First-principles data

Compound, Symmetry, System, Theory, Result
CsBaSbP6, P21/m, no spin, r²SCAN+rVV10, density 3.38 g/cm^3; cohesive energy 3.53 eV atom⁻¹
double perovskite Sr2LuTaO6, -, -, G0W0 with spin-orbit coupling, computed band-gap energy 5.8 eV
KAs4O6Br, P6/mmm, on the lattice of KAs4O6Cl, r2SCAN, conduction-band effective mass 0.39 mₑ
GaPSeS3, "P1, No. 1", -, r2SCAN, clamped-ion permittivity ε∞ computed with the r2SCAN functional 5.68